Calculated properties

## 2H-WSe2
rVV10 results
volume of the conventional unit cell (Z = 2): 129.1 Å³
volume per atom: 21.52 Å³

## ZnFeO2 (Pmmm)
PET-OMat-S (machine-learned potential) results
volume of the unit cell (Z = 1): 41.82 Å³

## Zn2Sn2As2PSb (P1)
SevenNet-0 (machine-learned potential) results
cell volume (8 atoms): 213.8 Å³
volume per atom: 26.73 Å³

## Ag2HfS3 (C2/c)
DFT-r2SCAN results
unit cell volume: 477.4 Å³
number of formula units Z: 4

## beta-NiZn (#221)
DFT-PBE results
unit-cell volume: 24.12 Å³
number of formula units Z: 1

## YCoIn (C2/m)
DFT-HSE06 results
remark: doubtful: it relaxed to a cell whose proportions differ from the given one's by over 8%
unit cell volume: 243.3 Å³
number of atoms in the cell: 12

## MgSnSbAs (Cc)
DFT-PBEsol results
conventional cell volume (16 atoms): 492.6 Å³

## HfThCl8 (#119)
PET-OMat-S (machine-learned potential) results
volume of the conventional unit cell: 518.0 Å³
number of formula units Z: 2